{"formula": "GdLa3O4Cl4", "sg": "P4mm, #99", "xc": "r2SCAN+D3", "magnetic moment [μB/formula unit]": 7.00}